Computed values

We ran r²SCAN+U on Ba2V5O9 (barium vanadium oxide) [P4/mmm] and found that its shear modulus is 109 GPa, its Young's modulus is 269 GPa, its Poisson ratio is 0.23, its density is 5.88 g/cm³, its hydrostatic bulk modulus is 163 GPa and its universal anisotropy index is 0.08.

When Sr2AgAuO4 (strontium silver gold oxide) [C2/m] is calculated with DFT-r2SCAN (remark: doubtful), the mean electronic relative permittivity is 8.184 and the long-wavelength refractive index (mean over directions) is 2.861.

We ran DFT-r2SCAN on vanadium [Pmma] and found that its reflectance (450 nm) is 59 %, its reflectance (550 nm) is 59 %, its reflectance (633 nm) is 58 % and its reflectance (650 nm) is 58 %.

When V2O3 [C2/c] is calculated with r²SCANh, the largest atomic moment is 1.45 μB, the magnetisation is 0.00 T and the lead of parallel spins over the best other order is -29 meV per magnetic atom. Experimentally, it has an ordered moment of 1.2 μB (monoclinic, for V, neutron diffraction).

We ran HSEsol on Hf_Ti (site 2 of 4) in intermetallic Ti9NbZn2 [P4/mmm] (on 1 of 18 sublattice sites) and found that its density of states within about 0.4 eV of the Fermi level is 0.865 states/eV per atom.

When K3MoOS4H [Pmn2_1] is calculated with r²SCAN+rVV10, the mean Bader basin volume (K) is 20.8 Å³, the mean Bader basin volume (Mo) is 13.6 Å³, the mean Bader basin volume (O) is 16.6 Å³, the mean Bader basin volume (H) is 6.3 Å³ and the mean Bader basin volume (S) is 35.6 Å³.

When MgBaSbF [P4/nmm] is calculated with r²SCAN+rVV10, the rms displacement at 298 K (F, c) is 0.120 Å and the rms displacement at 298 K (F, perpendicular to c) is 0.116 Å.

We ran DFT-HSE06 on a nearest-neighbor B_Si–Sc_Si pair in 4H-silicon carbide (remark: at or just beyond a band edge in HSE06) and found that its transition level above valence band (+1/0) is 0.00 eV and its transition level below conduction band (+1/0) is 3.14 eV.

When vanadium oxytrifluoride [Cm] is calculated with r²SCAN+rVV10, the mean Bader basin volume (V) is 6.5 Å³, the mean Bader basin volume (O) is 14.0 Å³ and the mean Bader basin volume (F) is 13.4 Å³.

When Ni2PtGe (nickel platinum germanide) [P4/mmm] is calculated with DFT-r2SCAN, the permittivity at 633 nm (ε1) is -9.7 and the permittivity at 633 nm (ε2) is 40.

We ran DFT-r2SCAN on B1 silver bromide and found that its mean phonon frequency (Ag) is 63 cm-1 and its mean phonon frequency (Br) is 87 cm-1.

When BeIn2S4 (beryllium indium sulfide) [I-42m] is calculated with DFT-r2SCAN, the highest phonon frequency is 560 cm-1, the highest longitudinal phonon frequency at gamma is 560 cm-1, the mean phonon frequency is 249 cm-1, the Debye temperature of the mean phonon frequency is 478 K, the widest phonon gap is 92 cm-1 and the zero point energy is 46.4 meV/atom.